Computed values

Ba3ScPt4 [P4/mmm, No. 123]
functional: DFT (PBEsol)
unit-cell volume: 190.4 Å³
number of formula units Z: 1

Hf4Nb4MgIn [Cmmm, No. 65]
functional: hybrid DFT (HSE06)
unit-cell volume: 408.8 Å³
number of atoms in the cell: 20
volume per atom: 20.44 Å³

AcWO4F [C2/m, No. 12]
functional: DFT (r2SCAN)
unit-cell volume (28 atoms): 567.0 Å³
volume per atom: 20.25 Å³

MoRh [Pmma, No. 51]
functional: DFT (r2SCAN)
unit-cell volume (12 atoms): 173.8 Å³

In2Bi [P6/mmm]
functional: DFT (r2SCAN)
unit-cell volume: 86.94 Å³
number of atoms in the cell: 3

Ir4Al [I4/m]
functional: DFT (r2SCAN)
unit-cell volume: 140.9 Å³
number of atoms in the cell: 10

HfTiAsB [P63mc, No. 186]
functional: DFT (r2SCAN)
unit-cell volume (Z = 2): 124.3 Å³

LaPdBi [F-43m]
functional: r2SCAN+rVV10
unit-cell volume (Z = 4): 326.9 Å³

ScAlN2 [Pmmn]
functional: PET-OMat-S (machine-learned potential)
unit-cell volume: 80.42 Å³
number of formula units Z: 2

Ag8Hg8NiSb7Se16 [P1]
functional: r2SCAN+rVV10
unit-cell volume: 997.2 Å³
number of formula units Z: 1
volume per atom: 24.93 Å³

Ba2LaSbO6 [C2/m, No. 12]
functional: DFT (r2SCAN)
unit-cell volume (20 atoms): 323.2 Å³

Ga4AlN5 [I-4]
functional: GFN1-xTB (tight binding)
unit-cell volume: 255.7 Å³
number of formula units Z: 2
volume per atom: 12.79 Å³

Ba2ScNbO6 [P4/mmm, No. 123]
functional: PET-OMAD-S (machine-learned potential)
unit-cell volume: 138.2 Å³
number of formula units Z: 1

Ta5Ge3 [I4/mcm]
functional: DFT (PBEsol)
unit-cell volume (32 atoms): 521.6 Å³

Li2YbErF8 [I-4]
functional: SevenNet-0 (machine-learned potential)
unit-cell volume (Z = 2): 291.9 Å³
volume per atom: 12.16 Å³

KNaCo2O4 [I-4, No. 82]
functional: DFT (r2SCAN)
unit-cell volume: 219.2 Å³
number of atoms in the cell: 16
volume per atom: 13.70 Å³

HfPtS4 [P2/m, No. 10]
functional: PBE+D3(BJ)
unit-cell volume: 118.4 Å³
number of formula units Z: 1

Sr5Sb2OTe [P4/mmm, No. 123]
functional: DFT-LDA
unit-cell volume: 275.4 Å³
number of atoms in the cell: 9
volume per atom: 30.60 Å³

WCu12 [Im-3, No. 204]
functional: DFT (r2SCAN)
unit-cell volume (Z = 2): 326.0 Å³
volume per atom: 12.54 Å³

Co3NiGe2 [Pm, No. 6]
functional: DFT (r2SCAN)
unit-cell volume (Z = 2): 136.8 Å³
volume per atom: 11.40 Å³

SbSBrCl6 [Fmm2, No. 42]
functional: r2SCAN+D4
unit-cell volume: 2150 Å³
number of formula units Z: 8

CuFeO(OH)2F [Cc, No. 9]
functional: r2SCAN+rVV10
unit-cell volume (Z = 4): 268.5 Å³
volume per atom: 8.390 Å³

Mg2ZnNiO4 [Cmmm, No. 65]
functional: hybrid DFT (HSE06)
remark: not the ground state
unit-cell volume (Z = 2): 149.6 Å³
volume per atom: 9.350 Å³

Al2SeO6 [P42/mnm]
functional: hybrid DFT (HSE06)
unit-cell volume: 158.6 Å³
number of atoms in the cell: 18

PdCuAg6 [Fmmm, No. 69]
functional: DFT (PBEsol)
remark: doubtful: it relaxed to a cell whose proportions differ from the given one's by over 8%
unit-cell volume (Z = 4): 503.8 Å³

TiMoAl4 [F222, No. 22]
functional: EAM (force field)
unit-cell volume: 411.3 Å³
number of atoms in the cell: 24
volume per atom: 17.14 Å³

Hf3TiNb2CoSb2 [Amm2]
functional: DFT (PBEsol)
unit-cell volume (Z = 2): 335.9 Å³
volume per atom: 18.66 Å³

SCl2 [P212121, No. 19]
functional: r2SCAN+D4
unit-cell volume (Z = 8): 625.9 Å³
volume per atom: 26.08 Å³

YSc2N3 [P-3m1]
functional: MACE-MPA-0 (machine-learned potential)
unit-cell volume (6 atoms): 75.75 Å³

Sr16Y7Bi8SiO48 [P1]
functional: r2SCANh
unit-cell volume (80 atoms): 1178 Å³

Sc4GaPS2 [P2/m, No. 10]
functional: r2SCAN+SOC
unit-cell volume (Z = 1): 150.7 Å³
volume per atom: 18.83 Å³

Li4NiCo3O8 [R-3m]
functional: DFT (r2SCAN)
unit-cell volume (hexagonal axes): 385.4 Å³
number of formula units Z: 3